DFT results

PBEsol+DMFT predicts that rhombohedral La1 Ni1 O3 (space group R-3c, #167) (biaxially strained by +3% in the (0001) plane) has a largest lasting moment of a d shell in the paramagnet of 0.598 μB, a largest instantaneous moment of a d shell of 1.370 μB and a mass enhancement of the quasiparticles of 2.794.

r2SCAN gives monoclinic Ca1 Ge1 Hf1 O5 (space group C2/c, #15) a magnetic moment of 0.00 μB per atom.

r2SCAN+rVV10 predicts that orthorhombic La3 Sr1 Te4 (110) (space group Cmmm, #65) (terminated by a half-occupied layer of SrLa, with 2 Te beneath) has a work function of 2.56 eV.

r2SCAN gives Hf2ZrRh (space group P4/mmm) a calculated band gap of 0.00 eV.

r2SCAN predicts that orthorhombic Al7 Ca1 Cu5 (101) (space group Imm2, #44) has a surface energy of 1.34 J/m².

r2SCAN gives rhombohedral P3 Se4 Si1 Y8 (space group R-3m, #166) a volume of 23.8 Å³ per atom.

TM predicts that hexagonal Ge3 Hf1 P1 Rh6 (space group P-6m2, #187) has a density of states within about 0.4 eV of the Fermi level of 0.473 states/eV per atom.

r2SCAN+SOC predicts that orthorhombic Pa1 Pd1 S3 Tl1 (space group Cmcm, #63) has a valence spin splitting of 0.00 meV, a valence spin splitting coefficient α of 0.00 eV Å, a conduction spin splitting of 0.00 meV and a conduction spin splitting coefficient α of 0.00 eV Å.